Simulation summary

| crystal | space group | functional | conventional cell volume [Å³] | number of formula units Z |
|---|---|---|---|---|
| Li3PS4 | I-42m | LDA | 296.0 | 2 |